Calculations on BaNd2CoO5 (Immm) with r2SCAN+U yield a zz component of the Ba electric-field-gradient tensor in its principal axis system of -8.25 ×10²¹ V/m², a Ba-site field-gradient asymmetry parameter of 0.83, an absolute value of the nuclear quadrupole coupling constant of barium of 47.1 MHz, a frequency of the uppermost Ba NQR line of 26.1 MHz, a zz component of the Co electric-field-gradient tensor in its principal axis system of 11.8 ×10²¹ V/m² and a Co-site field-gradient asymmetry parameter of 0.34. Calculations on La₂Ir₅Si₄ (Fmmm) with r2SCAN yield a zz component of the La electric-field-gradient tensor in its principal axis system of 9.09 ×10²¹ V/m², a La-site field-gradient asymmetry parameter of 0.98, an absolute value of the nuclear quadrupole coupling constant of lanthanum of 45.3 MHz, a frequency of the uppermost La NQR line of 8.71 MHz, a zz component of the Si electric-field-gradient tensor in its principal axis system of -3.67 ×10²¹ V/m² and a Si-site field-gradient asymmetry parameter of 0.89. Calculations on Sr₂AuGaN (P2₁/m) with r2SCAN yield a zz component of the Ga electric-field-gradient tensor in its principal axis system of -18.7 ×10²¹ V/m², a Ga-site field-gradient asymmetry parameter of 0.41, an absolute value of the nuclear quadrupole coupling constant of gallium of 77.4 MHz, a frequency of the uppermost Ga NQR line of 39.8 MHz, a zz component of the N electric-field-gradient tensor in its principal axis system of 0.78 ×10²¹ V/m² and a N-site field-gradient asymmetry parameter of 0.49. With r2SCAN, we obtain for Ti₃CSe (Cmcm) a zz component of the C electric-field-gradient tensor in its principal axis system of -0.58 ×10²¹ V/m², a C-site field-gradient asymmetry parameter of 0.06, a zz component of the Se electric-field-gradient tensor in its principal axis system of -7.76 ×10²¹ V/m² and a Se-site field-gradient asymmetry parameter of 0.73. Calculations on Ti₄Sb₂N (Pbam) with r2SCAN yield a zz component of the Sb electric-field-gradient tensor in its principal axis system of -11.5 ×10²¹ V/m², a Sb-site field-gradient asymmetry parameter of 0.83, an absolute value of the nuclear quadrupole coupling constant of antimony of 151 MHz, a frequency of the uppermost Sb NQR line of 41.1 MHz, a zz component of the N electric-field-gradient tensor in its principal axis system of -2.10 ×10²¹ V/m² and a N-site field-gradient asymmetry parameter of 0.33. Calculations on Na₃YPu₂Te₆ (C2/m) with r2SCAN+rVV10 yield a zz component of the Y electric-field-gradient tensor in its principal axis system of -0.157 ×10²¹ V/m² and an Y-site field-gradient asymmetry parameter of 0.38. With r2SCAN, we obtain for ZrAu3Zn (C2/m) a zz component of the Zr electric-field-gradient tensor in its principal axis system of -3.00 ×10²¹ V/m², a Zr-site field-gradient asymmetry parameter of 0.09, an absolute value of the nuclear quadrupole coupling constant of zirconium of 12.7 MHz, a frequency of the uppermost Zr NQR line of 3.82 MHz, a zz component of the Zn electric-field-gradient tensor in its principal axis system of -2.03 ×10²¹ V/m² and a Zn-site field-gradient asymmetry parameter of 0.80. With r2SCAN, we obtain for NbMnPd₂ (P4/mmm) a zz component of the Nb electric-field-gradient tensor in its principal axis system of 1.09 ×10²¹ V/m², a Nb-site field-gradient asymmetry parameter of 0.00, an absolute value of the nuclear quadrupole coupling constant of niobium of 8.44 MHz, a frequency of the uppermost Nb NQR line of 1.41 MHz, a zz component of the Mn electric-field-gradient tensor in its principal axis system of 0.18 ×10²¹ V/m² and a Mn-site field-gradient asymmetry parameter of 0.00. Calculations on Hf₃Rh₂Au₃ (P-62m) with r2SCAN yield a zz component of the Hf electric-field-gradient tensor in its principal axis system of 16.4 ×10²¹ V/m², an absolute value of the nuclear quadrupole coupling constant of hafnium of 1340 MHz, a frequency of the uppermost Hf NQR line of 287 MHz, a zz component of the Rh electric-field-gradient tensor in its principal axis system of 11.5 ×10²¹ V/m² and a Rh-site field-gradient asymmetry parameter of 0.00. With r2SCAN+rVV10, we obtain for InGaAsP (R3m) a zz component of the In electric-field-gradient tensor in its principal axis system of -0.36 ×10²¹ V/m², an In-site field-gradient asymmetry parameter of 0.00, an absolute value of the nuclear quadrupole coupling constant of indium of 6.81 MHz, a frequency of the uppermost In NQR line of 1.14 MHz, a zz component of the Ga electric-field-gradient tensor in its principal axis system of -0.67 ×10²¹ V/m² and a Ga-site field-gradient asymmetry parameter of 0.00. Calculations on SrMgPt (P-62m) with r2SCAN yield a zz component of the Sr electric-field-gradient tensor in its principal axis system of -3.13 ×10²¹ V/m², a Sr-site field-gradient asymmetry parameter of 0.31, an absolute value of the nuclear quadrupole coupling constant of strontium of 23.1 MHz, a frequency of the uppermost Sr NQR line of 3.82 MHz, a zz component of the Mg electric-field-gradient tensor in its principal axis system of 0.72 ×10²¹ V/m² and a Mg-site field-gradient asymmetry parameter of 0.74. With r2SCAN, we obtain for PbTi(PO₄)₂ (C2/c) a zz component of the Pb electric-field-gradient tensor in its principal axis system of 7.27 ×10²¹ V/m², a Pb-site field-gradient asymmetry parameter of 0.74, a zz component of the Ti electric-field-gradient tensor in its principal axis system of -4.47 ×10²¹ V/m², a Ti-site field-gradient asymmetry parameter of 0.15, an absolute value of the nuclear quadrupole coupling constant of titanium of 26.7 MHz and a frequency of the uppermost Ti NQR line of 5.71 MHz. With r2SCAN+rVV10, we obtain for Cu₂InAlTe₄ (I-4) a zz component of the In electric-field-gradient tensor in its principal axis system of -0.54 ×10²¹ V/m², an In-site field-gradient asymmetry parameter of 0.00, an absolute value of the nuclear quadrupole coupling constant of indium of 10.1 MHz, a frequency of the uppermost In NQR line of 1.69 MHz, a zz component of the Al electric-field-gradient tensor in its principal axis system of 0.24 ×10²¹ V/m² and an Al-site field-gradient asymmetry parameter of 0.00. With r2SCAN, we obtain for SrPdGa₂Si (Imm2) a zz component of the Sr electric-field-gradient tensor in its principal axis system of 0.84 ×10²¹ V/m², a Sr-site field-gradient asymmetry parameter of 0.58, an absolute value of the nuclear quadrupole coupling constant of strontium of 6.19 MHz, a frequency of the uppermost Sr NQR line of 1.00 MHz, a zz component of the Pd electric-field-gradient tensor in its principal axis system of 3.31 ×10²¹ V/m² and a Pd-site field-gradient asymmetry parameter of 0.20. With r2SCAN, we obtain for MgCu₆In (Amm2) a zz component of the Mg electric-field-gradient tensor in its principal axis system of 0.10 ×10²¹ V/m², a Mg-site field-gradient asymmetry parameter of 0.39, an absolute value of the nuclear quadrupole coupling constant of magnesium of 0.501 MHz, a frequency of the uppermost Mg NQR line of 0.146 MHz, a zz component of the In electric-field-gradient tensor in its principal axis system of -1.19 ×10²¹ V/m² and an In-site field-gradient asymmetry parameter of 0.64. With r2SCAN, we obtain for SrMgSi2P4 (I-4) a zz component of the Sr electric-field-gradient tensor in its principal axis system of 5.88 ×10²¹ V/m², a Sr-site field-gradient asymmetry parameter of 0.00, an absolute value of the nuclear quadrupole coupling constant of strontium of 43.4 MHz, a frequency of the uppermost Sr NQR line of 7.23 MHz, a zz component of the Mg electric-field-gradient tensor in its principal axis system of 2.46 ×10²¹ V/m² and a Mg-site field-gradient asymmetry parameter of 0.00. With r2SCAN+U+rVV10, we obtain for KCdVBr6 (C2/c) a zz component of the K electric-field-gradient tensor in its principal axis system of -0.53 ×10²¹ V/m², a K-site field-gradient asymmetry parameter of 0.27, an absolute value of the nuclear quadrupole coupling constant of potassium of 0.777 MHz, a frequency of the uppermost K NQR line of 0.393 MHz, a zz component of the Cd electric-field-gradient tensor in its principal axis system of 1.35 ×10²¹ V/m² and a Cd-site field-gradient asymmetry parameter of 0.76. Calculations on Ti₆RuSi₂ (P-62m) with r2SCAN yield a zz component of the Ru electric-field-gradient tensor in its principal axis system of 12.3 ×10²¹ V/m², a Ru-site field-gradient asymmetry parameter of 0.04, an absolute value of the nuclear quadrupole coupling constant of ruthenium of 137 MHz, a frequency of the uppermost Ru NQR line of 41.0 MHz, a zz component of the Si electric-field-gradient tensor in its principal axis system of 4.96 ×10²¹ V/m² and a Si-site field-gradient asymmetry parameter of 0.01. With r2SCAN+rVV10, we obtain for Rb₂BiNpSe₄ (P2/m) a zz component of the Bi electric-field-gradient tensor in its principal axis system of -6.42 ×10²¹ V/m², a Bi-site field-gradient asymmetry parameter of 0.95, an absolute value of the nuclear quadrupole coupling constant of bismuth of 65.6 MHz and a frequency of the uppermost Bi NQR line of 10.1 MHz. With r2SCAN, we obtain for BaSr₂Pd (Pnna) a zz component of the Ba electric-field-gradient tensor in its principal axis system of -4.93 ×10²¹ V/m², a Ba-site field-gradient asymmetry parameter of 0.56, an absolute value of the nuclear quadrupole coupling constant of barium of 28.2 MHz, a frequency of the uppermost Ba NQR line of 14.8 MHz, a zz component of the Sr electric-field-gradient tensor in its principal axis system of 3.60 ×10²¹ V/m² and a Sr-site field-gradient asymmetry parameter of 0.24. With r2SCAN, we obtain for Pt₉ZnAl₂ (P4/mmm) a zz component of the Zn electric-field-gradient tensor in its principal axis system of 0.61 ×10²¹ V/m², a Zn-site field-gradient asymmetry parameter of 0.00, an absolute value of the nuclear quadrupole coupling constant of zinc of 1.80 MHz, a frequency of the uppermost Zn NQR line of 0.540 MHz, a zz component of the Al electric-field-gradient tensor in its principal axis system of -0.11 ×10²¹ V/m² and an Al-site field-gradient asymmetry parameter of 0.00. Calculations on TlAgMn2Br6 (C2/c) with r2SCAN+U+rVV10 yield a zz component of the Tl electric-field-gradient tensor in its principal axis system of -7.30 ×10²¹ V/m², a Tl-site field-gradient asymmetry parameter of 0.12, a zz component of the Ag electric-field-gradient tensor in its principal axis system of -8.28 ×10²¹ V/m², an Ag-site field-gradient asymmetry parameter of 0.01, a zz component of the Mn electric-field-gradient tensor in its principal axis system of 1.19 ×10²¹ V/m² and a Mn-site field-gradient asymmetry parameter of 0.84. With r2SCAN, we obtain for GdCoSi₃ (I4mm) a zz component of the Gd electric-field-gradient tensor in its principal axis system of 4.09 ×10²¹ V/m², a Gd-site field-gradient asymmetry parameter of 0.00, an absolute value of the nuclear quadrupole coupling constant of gadolinium of 125 MHz, a frequency of the uppermost Gd NQR line of 62.7 MHz, a zz component of the Co electric-field-gradient tensor in its principal axis system of -1.78 ×10²¹ V/m² and a Co-site field-gradient asymmetry parameter of 0.00. Calculations on La₃Pt₂Ga₃ (P-62m) with r2SCAN yield a zz component of the La electric-field-gradient tensor in its principal axis system of -7.08 ×10²¹ V/m², an absolute value of the nuclear quadrupole coupling constant of lanthanum of 35.2 MHz, a frequency of the uppermost La NQR line of 7.53 MHz, a zz component of the Ga electric-field-gradient tensor in its principal axis system of -4.79 ×10²¹ V/m² and a Ga-site field-gradient asymmetry parameter of 0.17.